Calculated properties

In1 Rh2 Sn3 in Fmm2 | r²SCAN (remark: doubtful) | energy relative to the composition-weighted average of RhSn$_{2}$ and RhIn$_{2}$ in their I4/mcm forms -3.663 meV per atom